V4CP2N (space group P-3m1); PBEsol+DMFT; maximum PM-phase persistent d-shell moment 0.238 μ_B; maximum instantaneous local moment of a d shell 1.819 μ_B; mass enhancement factor 1.283